Computed values

According to r2SCAN meta-GGA, weberite-type Gd₃NbO₇ in #20 has a Nb-site Vzz of 10.8 ×10²¹ V/m², a Nb-site field-gradient asymmetry parameter of 0.11, a magnitude of e²qQ/h at the Nb site of 83.7 MHz and a highest NQR transition frequency for Nb of 13.9 MHz.

According to r2SCAN meta-GGA, Ta2VSi6 in C222 has a Ta-site Vzz of -7.17 ×10²¹ V/m², a Ta-site field-gradient asymmetry parameter of 0.54, a magnitude of e²qQ/h at the Ta site of 550 MHz, a highest NQR transition frequency for Ta of 114 MHz, a V-site Vzz of 2.33 ×10²¹ V/m² and a V-site field-gradient asymmetry parameter of 0.71.

At the MACE-MPA-0 (machine-learned potential) level, AlInSi2O7 in C2 shows a wavenumber of the lowest-lying optical phonon at the Brillouin zone centre (negative if imaginary) of 77.30 cm-1.

According to r2SCAN+rVV10, Cs₂Ce₂CrSe₆ in #12 has an average Bader volume of Cs of 38.4 Å^3, an average Bader volume of Ce of 20.2 Å^3, an average Bader volume of Cr of 11.4 Å^3 and an average Bader volume of Se of 36.6 Å^3.

At the HSE06 hybrid DFT level, PtRhB2 in F222 (remark: doubtful: the cell and its end members may not have kept one structure) shows an energy of mixing ΔE_mix (reference states: PtB and RhB, both in space group I4/mmm) of 15.79 meV/atom.

At the r2SCAN meta-GGA level, Y₂Zn₂TaN₅ in #8 shows a theoretical density of 6.91 g/cm3, a decomposition energy (negative if stable) of 42 meV/atom and a cohesive energy per atom of 5.46 eV per atom.

At the r2SCAN meta-GGA level, Ba₂MgPd₃Sn₄ in #115 shows a Sn 5p orbital occupancy per atom of 3.2 and an occupied Sn 5p band center relative to the Fermi level of -2.23 eV.

According to r2SCAN+rVV10, mercury(II) fluoride in #136 has a magnetization M of 0.00 μB per atom.

According to r2SCAN+rVV10, Rb₃La₂PmSe₆ in #12 has a me* along b of 0.57 m_0, an effective mass of electrons at an angle of 2° to the crystallographic a axis of 0.58 m_0 and an electron effective mass along a direction 2° from the reciprocal axis c* of 0.69 m_0.

According to r2SCAN meta-GGA, DyRh₃B₂ in #191 has a ħω_p (intraband, unscreened) of 4.92 eV, a minimum unscreened ħω_p over polarizations of 2.97 eV, a first (lowest) plasmon energy of 12.97 eV, a −Re(ε)/Im(ε) at a wavelength of 633 nm of 0.17, an absorptance averaged over the solar spectrum in the opaque limit of 40 % and a T_lum (film thickness 10 nm) of 30 %.

According to GW (G₀W₀@r2SCAN), Sr₇Hf(BO₃)₆ in #148 has a calculated Eg^dir of 7.34 eV, a VBM quasiparticle weight Z of 0.79, a CBM quasiparticle weight Z of 0.86, a calculated band gap with SOC of 7.31 eV and a calculated minimum direct band gap with spin-orbit coupling of 7.33 eV.

At the r2SCAN with HSE06 band edges level, O vacancy in H-type La2Si2O7 in P-1 (site 2i at 0.06 0.98 0.15) (remark: further charges may be stable) shows a (2-/1-) level relative to the valence band maximum of 6.38 eV and a (2-/1-) level's depth below the conduction band minimum of 0.46 eV.